{"formula": "chalcopyrite copper thiogallate", "sg": "I-42d, tetragonal", "xc": "PET-OMAD-S (machine-learned potential)", "cell volume V [Å³]": 292.3, "number of atoms in the cell": 16, "volume per atom [Å³]": 18.27}
{"formula": "RaSrSTe", "sg": "R3m", "xc": "DFT (PBEsol)", "volume of the unit cell (hexagonal axes) [Å³]": 422.9, "number of atoms in the cell": 12}
{"formula": "Mo2W3Nb4", "sg": "P-3m1, trigonal", "xc": "DFT (r2SCAN)", "cell volume V (9 atoms) [Å³]": 149.8}
{"formula": "SnHg", "sg": "Pm-3m, cubic", "xc": "DFT (PBEsol)", "volume of the conventional unit cell [Å³]": 49.39, "number of atoms in the cell": 2}
{"formula": "Ga2Ta3", "sg": "P4/mbm, tetragonal", "xc": "DFT (r2SCAN)", "cell volume V [Å³]": 164.2, "number of formula units Z": 2, "volume per atom [Å³]": 16.42}
{"formula": "Li2BeH4", "sg": "P-42c", "xc": "DFT (r2SCAN)", "unit cell volume (Z = 2) [Å³]": 208.3}
{"formula": "NaGeON", "sg": "Pca2_1, orthorhombic", "xc": "DFT (r2SCAN)", "unit cell volume (16 atoms) [Å³]": 207.2, "volume per atom [Å³]": 12.95}
{"formula": "MnCuP2O7", "sg": "C2, monoclinic", "xc": "r2SCAN+U", "cell volume (22 atoms) [Å³]": 246.0}